formula	symmetry	theory	remark	result
D022 TiAl3	I4/mmm	r2SCAN meta-GGA	-	volume of the conventional unit cell 125.2 Å³; number of formula units Z 2; volume per atom 15.65 Å³
AgGa5Mg4	P4/mmm	GGA-PBEsol	-	volume of the conventional unit cell 179.9 Å³; number of atoms in the cell 10
EuHg2Bi	Fm-3m	r2SCAN+rVV10	-	volume of the conventional unit cell 435.2 Å³; number of formula units Z 4
CsCl-type IrLu	-	r2SCAN meta-GGA	-	volume of the conventional unit cell 37.10 Å³; number of atoms in the cell 2; volume per atom 18.55 Å³
PtRh3	I4/mmm	GGA-PBEsol	-	volume of the conventional unit cell (8 atoms) 111.0 Å³
Hg4SSeTe2	I-42m	r2SCAN+rVV10	-	volume of the conventional unit cell 494.1 Å³; number of atoms in the cell 16
B2Ba2MgS6	C2/m	PET-MAD-S 1.6 (machine-learned potential)	-	volume of the conventional unit cell (Z = 2) 497.2 Å³; volume per atom 22.60 Å³
Cu2S4ScTm	P2/m	r2SCAN meta-GGA	-	volume of the conventional unit cell (Z = 1) 150.5 Å³
LiBa2Ag3S4	Cm	r2SCAN+rVV10	-	volume of the conventional unit cell 436.4 Å³; number of formula units Z 2
MgPtRhSc	P-42m	HSE06 hybrid DFT	-	volume of the conventional unit cell (Z = 4) 255.7 Å³
MgCrO4 (magnesium chromate)	Cmcm	r2SCAN+U	-	volume of the conventional unit cell 289.4 Å³; number of atoms in the cell 24; volume per atom 12.06 Å³
NaNdMo2O8	I-4	r2SCAN meta-GGA	-	volume of the conventional unit cell (Z = 2) 320.9 Å³
GeLuSi	Cmcm	r2SCAN meta-GGA	-	volume of the conventional unit cell 231.1 Å³; number of formula units Z 4
C2HgN2Se2	C2/m	SevenNet-l3i5+D3(BJ) (machine-learned potential)	doubtful: it relaxed to a cell whose proportions differ from the given one's by over 8%	volume of the conventional unit cell (14 atoms) 297.3 Å³
Li2Ga2Nb2O9	P-3c1	HSE06 hybrid DFT	-	volume of the conventional unit cell (30 atoms) 316.5 Å³; volume per atom 10.55 Å³
PuRuB4	Cmmm	r2SCAN meta-GGA	not the ground state	volume of the conventional unit cell (Z = 4) 246.4 Å³
PaPtSi	P-6m2	GGA-PBE	-	volume of the conventional unit cell (3 atoms) 58.80 Å³; volume per atom 19.60 Å³
CuP2SbTe6	R-3	r2SCAN+rVV10	-	volume of the conventional unit cell (hexagonal axes) 1808 Å³; number of formula units Z 6; volume per atom 30.14 Å³
Ag2AlTi	Cmcm	HSE06 hybrid DFT	-	volume of the conventional unit cell 267.5 Å³; number of formula units Z 4
La2W	I4/mmm	r2SCAN meta-GGA	-	volume of the conventional unit cell (Z = 2) 179.0 Å³
InScAl2O6	Cm	GGA-PBEsol	doubtful: it relaxed to a cell whose proportions differ from the given one's by over 8%	volume of the conventional unit cell 215.3 Å³; number of atoms in the cell 20
GeNiSi2	R-3m	GGA-PBE	-	volume of the conventional unit cell (hexagonal axes, 24 atoms) 402.2 Å³
LaCuOS (lanthanum copper oxysulfide)	P4/nmm	AM05	-	volume of the conventional unit cell (8 atoms) 130.3 Å³
F6WY	Fm-3m	r2SCAN meta-GGA	-	volume of the conventional unit cell (32 atoms) 597.1 Å³; volume per atom 18.66 Å³